Computed values

We ran r2SCAN meta-GGA on Sc2Ba2O5 [No. 123] and found that its elastic tensor component C11 is 177 GPa, its elastic tensor component C12 is 140 GPa, its elastic tensor component C13 is 66.8 GPa, its elastic tensor component C33 is 166 GPa, its elastic tensor component C44 is 54.3 GPa and its elastic tensor component C66 is 98.8 GPa. We ran r2SCAN+DMFT at 600 K on VCaTeO6 [No. 163] and found that its percentage of magnetic-ion-derived states at the poorer edge of the DMFT gap E_g, reported as 0 if E_g is zero or set by a wide band is 80 %. We ran r2SCAN meta-GGA on Au7CoSi2 [No. 139] (using the CoPt7Si2 cell parameters) and found that its magnetization M is 0.20 μB/atom. We ran r2SCAN meta-GGA on Ga3RuCo2 [No. 123] and found that its volume scaling exponent of the magnetic moment is 4.75 and its hydrostatic bulk modulus is 179 GPa.